First-principles data

According to vdW-DF3-opt2, PtSe2 (P-3m1) (remark: the same as without the splitting, since it is a metal in vdW-DF3-opt2) has a highest zone-center phonon frequency with LO-TO splitting of 213 cm^-1.

According to PBEsol, Ag2WO4 (Pnn2) has a highest zone-center phonon frequency with LO-TO splitting of 870 cm^-1.